AgBaP [Cmcm, No. 63]
functional: r2SCAN+rVV10
nearest-neighbour Ag–P distance: 2.44 Å
nearest-neighbour Ba–P distance: 3.27 Å

C18H36Cl4N8O6Pt [P-1]
functional: r2SCAN+rVV10
nearest-neighbour H–O distance: 1.01 Å
nearest-neighbour N–H distance: 1.02 Å
nearest-neighbour H–C distance: 1.08 Å
nearest-neighbour C–O distance: 1.24 Å
nearest-neighbour N–C distance: 1.28 Å
nearest-neighbour N–Pt distance: 2.02 Å

Ga2BaGeO6 [C2/c, No. 15]
functional: r2SCAN
nearest-neighbour Ge–O distance: 1.73 Å
nearest-neighbour Ga–O distance: 1.84 Å
nearest-neighbour Ba–O distance: 2.59 Å

Nb2P3O12 [C2/c, No. 15]
functional: r2SCAN
nearest-neighbour P–O distance: 1.52 Å
nearest-neighbour Nb–O distance: 1.96 Å

NaMn(SO4)2 [P-1]
functional: r2SCAN+U
nearest-neighbour S–O distance: 1.44 Å
nearest-neighbour Mn–O distance: 1.91 Å
nearest-neighbour Na–O distance: 2.36 Å

TiNa3Cl6 [P2_1/c, No. 14]
functional: r2SCAN+U
nearest-neighbour Ti–Cl distance: 2.44 Å
nearest-neighbour Na–Cl distance: 2.71 Å

Mg4La3Ca [Pmmm, No. 47]
functional: r2SCAN
nearest-neighbour La–Mg distance: 3.41 Å
nearest-neighbour Ca–Mg distance: 3.43 Å

InPtPdMn [I-4m2, No. 119]
functional: r2SCAN
nearest-neighbour Mn–Pd distance: 2.77 Å
nearest-neighbour Mn–Pt distance: 2.77 Å
nearest-neighbour Pd–In distance: 2.77 Å

Fe2Mn [I4/mmm, No. 139]
functional: r2SCAN
closest Fe–Fe contact distance: 2.46 Å
nearest-neighbour Mn–Fe distance: 2.55 Å

LaPb2NaI8 [P2/m, No. 10]
functional: r2SCAN+rVV10
nearest-neighbour Pb–I distance: 3.13 Å
nearest-neighbour La–I distance: 3.16 Å
nearest-neighbour Na–I distance: 3.16 Å

Ag3Y3SbS8 [R-3m, No. 166]
functional: r2SCAN
nearest-neighbour Sb–S distance: 2.64 Å
nearest-neighbour Y–S distance: 2.73 Å
nearest-neighbour Ag–S distance: 2.79 Å

AuYS2 [Pnma, No. 62]
functional: r2SCAN
nearest-neighbour Au–S distance: 2.30 Å
nearest-neighbour Y–S distance: 2.75 Å